First-principles data

Task: estimate the MACE-MPA-0 (machine-learned potential) result for Mg4CuSe5 (space group Immm).
Answer: conventional cell volume (20 atoms) 405.6 Å³

Q: What does PET-OMat-S (machine-learned potential) give for RuCo2PtAl4 (space group P4/mmm)?
A: The conventional cell volume is 103.5 Å³ and the number of atoms in the cell is 8.